Simulation summary

AlVO4 [Fd-3m, cubic] by GGA-PBEsol -> total (electronic + ionic) dielectric constant 10.4
MgCr2Te4 [Fd-3m, cubic] by r2SCAN+rVV10 and HSE06 -> total (electronic + ionic) dielectric constant 11.8
WO(SO4)2 [P21/c, monoclinic] by r2SCAN and r2SCAN+rVV10 -> total (electronic + ionic) dielectric constant 5.0
VSbO5 [C2/c, monoclinic] by GGA-PBEsol -> total (electronic + ionic) dielectric constant 10.5